Simulation summary

Compound & Functional & Remark & n$_{s}$ [10¹²/cm²] & Averaged barrier height φ$_{avg}$ [eV] & Minimum rumpling of a nitride plane [angstrom] & Electron gas depth [angstrom] & Subband spacing [eV] \\
\hline
TaC/AlN (6 ML)/GaN at +0% strain with In in channel plane 6 & PBE & planes in order from the GaN & 1.95 & 2.12 & 0.59 & 12.6 & 0.818 \\
NbC/AlN (11 ML)/GaN at −0.5% strain with In in plane 4 of the channel & PBE & planes in order from the GaN & 19.4 & 2.02 & 0.58 & 7.99 & 1.03 \\